| Crystal | Space group | Method | Result |
|---|---|---|---|
| YGe | Pnma | DFT (r2SCAN) | Y root mean square displacement (1D RMSD) at 298 K 0.074 Å; Ge root mean square displacement (1D RMSD) at 298 K 0.080 Å |
| PdCa6O8 | Fm-3m | DFT (r2SCAN) | Ca root mean square displacement (1D RMSD) at 298 K 0.073 Å; Pd root mean square displacement (1D RMSD) at 298 K 0.056 Å; O root mean square displacement (1D RMSD) at 298 K 0.075 Å |